Computed values

Li2Ni3NbO8 [No. 186]; DFT (PBE); unit cell volume: 280.2 Å³; number of atoms in the cell: 28